DFT results

Within DFT (r2SCAN), hexagonal Y3Sc2Ge3 in P63/mcm, hexagonal is found to have a field gradient Vzz (Y) of -3.98 ×10²¹ V/m², a field gradient's asymmetry (Y) of 0.70, a field gradient Vzz (Sc) of -0.53 ×10²¹ V/m², a field gradient's asymmetry (Sc) of 0.00, a quadrupole coupling size (Sc) of 2.81 MHz and a highest NQR line (Sc) of 0.602 MHz.

orthorhombic Bi3GaTe6 in Cmc21, orthorhombic was studied in r²SCAN+rVV10, where its field gradient Vzz (Ga) equals -3.38 ×10²¹ V/m², its field gradient's asymmetry (Ga) equals 0.20, its quadrupole coupling size (Ga) equals 14.0 MHz and its highest NQR line (Ga) equals 7.03 MHz.

Within DFT (r2SCAN), rhombohedral Sr2CaAg9 in R-3m, rhombohedral is found to have a field gradient Vzz (Sr) of -0.45 ×10²¹ V/m², a field gradient's asymmetry (Sr) of 0.00, a quadrupole coupling size (Sr) of 3.33 MHz, a highest NQR line (Sr) of 0.554 MHz, a field gradient Vzz (Ca) of 2.25 ×10²¹ V/m² and a field gradient's asymmetry (Ca) of 0.00.

Within DFT (r2SCAN), monoclinic Ca2NiZn in P21/m, monoclinic is found to have a field gradient Vzz (Ni) of 1.48 ×10²¹ V/m², a field gradient's asymmetry (Ni) of 0.45, a quadrupole coupling size (Ni) of 5.82 MHz, a highest NQR line (Ni) of 3.00 MHz, a field gradient Vzz (Zn) of -5.07 ×10²¹ V/m² and a field gradient's asymmetry (Zn) of 0.89.

monoclinic Rb2CeY2S6 in C2/m, monoclinic was studied in r²SCAN+rVV10, where its field gradient Vzz (Y) equals 2.55 ×10²¹ V/m² and its field gradient's asymmetry (Y) equals 0.11.

CuTaF6 in R-3 was studied in DFT (r2SCAN), where its field gradient Vzz (Cu) equals -0.23 ×10²¹ V/m², its field gradient's asymmetry (Cu) equals 0.00, its quadrupole coupling size (Cu) equals 1.24 MHz, its highest NQR line (Cu) equals 0.618 MHz, its field gradient Vzz (Ta) equals -1.04 ×10²¹ V/m² and its field gradient's asymmetry (Ta) equals 0.00.

NdCoSb2 in P4/nmm was studied in DFT (r2SCAN), where its field gradient Vzz (Co) equals 2.09 ×10²¹ V/m², its field gradient's asymmetry (Co) equals 0.98, its quadrupole coupling size (Co) equals 21.2 MHz and its highest NQR line (Co) equals 4.08 MHz.

Within DFT (r2SCAN), tetragonal NiPdPtCu in I-4m2, tetragonal is found to have a field gradient Vzz (Ni) of 4.57 ×10²¹ V/m², a field gradient's asymmetry (Ni) of 0.00, a quadrupole coupling size (Ni) of 17.9 MHz, a highest NQR line (Ni) of 8.95 MHz, a field gradient Vzz (Pd) of 2.79 ×10²¹ V/m² and a field gradient's asymmetry (Pd) of 0.00.

Within r²SCAN+rVV10, tetragonal NaCd2InTe4 in I-42m, tetragonal is found to have a field gradient Vzz (In) of -1.35 ×10²¹ V/m², a field gradient's asymmetry (In) of 0.00, a quadrupole coupling size (In) of 25.2 MHz, a highest NQR line (In) of 4.20 MHz, a field gradient Vzz (Te) of -30.4 ×10²¹ V/m² and a field gradient's asymmetry (Te) of 0.55.

tetragonal Y5Rh2Zn in I4/mcm, tetragonal was studied in DFT (r2SCAN), where its field gradient Vzz (Rh) equals -5.80 ×10²¹ V/m², its field gradient's asymmetry (Rh) equals 0.32, its field gradient Vzz (Zn) equals 1.04 ×10²¹ V/m², its field gradient's asymmetry (Zn) equals 0.00, its quadrupole coupling size (Zn) equals 3.06 MHz and its highest NQR line (Zn) equals 0.917 MHz.

monoclinic TlBaNbSe4 in P21/m, monoclinic was studied in r²SCAN+rVV10, where its field gradient Vzz (Nb) equals -3.10 ×10²¹ V/m², its field gradient's asymmetry (Nb) equals 0.69, its quadrupole coupling size (Nb) equals 24.0 MHz and its highest NQR line (Nb) equals 3.84 MHz.

Within DFT (r2SCAN), tetragonal TiFeGa5 in P4/mmm, tetragonal is found to have a field gradient Vzz (Ti) of -1.63 ×10²¹ V/m², a field gradient's asymmetry (Ti) of 0.00, a quadrupole coupling size (Ti) of 9.71 MHz, a highest NQR line (Ti) of 2.08 MHz, a field gradient Vzz (Fe) of 3.17 ×10²¹ V/m² and a field gradient's asymmetry (Fe) of 0.00.

monoclinic YZrCu in C2/m, monoclinic was studied in DFT (r2SCAN), where its field gradient Vzz (Y) equals 3.70 ×10²¹ V/m², its field gradient's asymmetry (Y) equals 0.84, its field gradient Vzz (Zr) equals 6.53 ×10²¹ V/m², its field gradient's asymmetry (Zr) equals 0.09, its quadrupole coupling size (Zr) equals 27.8 MHz and its highest NQR line (Zr) equals 8.33 MHz.

TiPt2Au in Pmmn was studied in DFT (r2SCAN), where its field gradient Vzz (Ti) equals 1.87 ×10²¹ V/m², its field gradient's asymmetry (Ti) equals 0.50, its quadrupole coupling size (Ti) equals 11.2 MHz and its highest NQR line (Ti) equals 2.33 MHz.

tetragonal Rb2UTe4 in I4/mmm, tetragonal was studied in r²SCAN+rVV10, where its field gradient Vzz (Rb) equals -0.87 ×10²¹ V/m², its field gradient's asymmetry (Rb) equals 0.00, its quadrupole coupling size (Rb) equals 2.81 MHz and its highest NQR line (Rb) equals 1.41 MHz.

Within r²SCAN+rVV10, KInGa2I4 in P2/m is found to have a field gradient Vzz (K) of -0.38 ×10²¹ V/m², a field gradient's asymmetry (K) of 0.08, a quadrupole coupling size (K) of 0.550 MHz, a highest NQR line (K) of 0.275 MHz, a field gradient Vzz (In) of -0.72 ×10²¹ V/m² and a field gradient's asymmetry (In) of 0.03.

Within r²SCAN+U, orthorhombic SrCdMn2F8 in Cmmm, orthorhombic is found to have a field gradient Vzz (Sr) of 4.39 ×10²¹ V/m², a field gradient's asymmetry (Sr) of 0.17, a quadrupole coupling size (Sr) of 32.4 MHz, a highest NQR line (Sr) of 5.39 MHz, a field gradient Vzz (Cd) of 0.96 ×10²¹ V/m² and a field gradient's asymmetry (Cd) of 0.61.

monoclinic Cd2PCl2 in P21/c, monoclinic was studied in DFT (r2SCAN), where its field gradient Vzz (P) equals 6.85 ×10²¹ V/m² and its field gradient's asymmetry (P) equals 0.29.

Within DFT (r2SCAN), Rb3NaIrO4 in C2/c is found to have a field gradient Vzz (Na) of -3.01 ×10²¹ V/m², a field gradient's asymmetry (Na) of 0.90, a quadrupole coupling size (Na) of 7.57 MHz and a highest NQR line (Na) of 4.27 MHz.

Within DFT (r2SCAN), tetragonal Cs5Au4F in I4, tetragonal is found to have a field gradient Vzz (F) of -0.072 ×10²¹ V/m² and a field gradient's asymmetry (F) of 0.00.

orthorhombic LaYAuSi3 in Fmmm, orthorhombic was studied in DFT (r2SCAN), where its field gradient Vzz (La) equals -2.32 ×10²¹ V/m², its field gradient's asymmetry (La) equals 0.04, its quadrupole coupling size (La) equals 11.6 MHz, its highest NQR line (La) equals 2.48 MHz and its field gradient Vzz (Y) equals -1.52 ×10²¹ V/m².

triclinic Er2Co(SO4)2(TeO3)2 in P-1, triclinic was studied in r²SCAN+U, where its field gradient Vzz (Co) equals 10.5 ×10²¹ V/m², its field gradient's asymmetry (Co) equals 0.39, its quadrupole coupling size (Co) equals 106 MHz, its highest NQR line (Co) equals 22.4 MHz, its field gradient Vzz (Te) equals -49.3 ×10²¹ V/m² and its field gradient's asymmetry (Te) equals 0.12.